{"compound": "Bi8AuPt3(10-11) surface", "space_group": "R-3", "method": "RPBE", "barrier to splitting gaseous H2O in RPBE [eV]": 1.18, "energy of H2O's fragments side by side in RPBE [eV]": 0.75, "transition-state energy for splitting H2O in RPBE [eV]": 1.18}